DFT results

Ag₃AlS₄ (silver aluminum sulfide) [Pc, #7] by DFT-r2SCAN -> volume of the unit cell 351.4 Å³, number of atoms in the cell 16, volume per atom 21.96 Å³
collinsite (Ca₂Mg(PO₄)₂·2H₂O) by r2SCAN+rVV10 -> unit cell volume (Z = 1) 182.2 Å³
AtCl₃ [Cmc2₁, #36] by HSE06+D3(BJ) (remark: doubtful: it relaxed to a cell whose proportions differ from the given one's by over 8%) -> unit cell volume 496.9 Å³, number of formula units Z 4, volume per atom 31.05 Å³
CaLaFe2O6 [Pmn21] by r2SCAN+U -> unit cell volume (Z = 2) 230.2 Å³
SrN₆ (strontium nitride) [Fddd, #70] by PET-OMat-S (machine-learned potential) -> unit-cell volume (Z = 8) 874.9 Å³
intermetallic TiFe₃Co₈Al₄ [Pm3̄m, #221] by DFT-r2SCAN -> unit cell volume 185.0 Å³, number of atoms in the cell 16, volume per atom 11.56 Å³
NbBe₂H₉ (niobium beryllium hydride) [P6̄, #174] by DFT-r2SCAN -> unit cell volume (12 atoms) 103.1 Å³
ordered Mg₀.₇₅Zn₀.₂₅O [Pm3̄m, #221] by DFT-r2SCAN -> cell volume 75.06 Å³, number of atoms in the cell 8
Cu₂CaSi₂N [I4/mmm, #139] by DFT (LDA) -> unit cell volume 169.5 Å³, number of formula units Z 2
Bi₄Ga₂O₉ (bismuth gallium oxide) [P2₁/c, #14] by DFT-r2SCAN -> unit cell volume (Z = 4) 975.0 Å³
intermetallic TaCo₂Ga [P4/mmm, #123] by PET-OMat-S (machine-learned potential) -> cell volume (4 atoms) 53.48 Å³
NaBiS₂ (sodium bismuth sulfide) [R3̄m, #166] by DFT-PBEsol -> cell volume (hexagonal axes) 281.1 Å³, number of formula units Z 3
RbTaN₂ (rubidium tantalum nitride) [R3̄m, #166] by DFT-r2SCAN -> unit cell volume (hexagonal axes) 175.4 Å³, number of formula units Z 3
HgPbSeTe [P4mm, #99] by DFT-r2SCAN -> unit cell volume 236.7 Å³, number of formula units Z 2, volume per atom 29.59 Å³
FeB-type TiB by DFT-PBE -> cell volume 85.57 Å³, number of formula units Z 4
CaCd₃Se₄ (calcium cadmium selenide) [P4̄3m, #215] by r2SCAN+rVV10 -> unit-cell volume 239.4 Å³, number of formula units Z 1
CaZnO₂ (calcium zinc oxide) [I4₁/amd, #141] by MACE-MPA-0 (machine-learned potential) -> conventional cell volume 195.4 Å³, number of formula units Z 4
RbSnAs (rubidium tin arsenide) [R3m, #160] by MACE-MPA-0 (machine-learned potential) -> unit cell volume (hexagonal axes) 303.6 Å³, number of atoms in the cell 9
PdF₃ (palladium fluoride) [P321, #150] by PET-MAD-S 1.6 (machine-learned potential) (remark: doubtful: it relaxed to a cell whose proportions differ from the given one's by over 8%) -> volume of the unit cell (Z = 3) 172.9 Å³, volume per atom 14.40 Å³
PtCu5Al6 [Pmmm] by DFT-PBEsol -> unit cell volume (Z = 1) 158.3 Å³, volume per atom 13.20 Å³
CaGe₃ (calcium germanide) [R3̄m, #166] by r2SCAN+rVV10 -> unit cell volume (hexagonal axes) 555.1 Å³, number of atoms in the cell 24, volume per atom 23.13 Å³
intermetallic Sc₅Pb₃ [P6₃/mcm, #193] by vdW-DF-cx -> cell volume (16 atoms) 377.9 Å³
intermetallic CrMn₂Pd [Fm3̄m, #225] by DFT-PBEsol (remark: doubtful) -> unit cell volume (Z = 4) 210.1 Å³
Ti3Ir3GeSi2 [P-62m] by DFT-PBE -> unit cell volume 135.3 Å³, number of formula units Z 1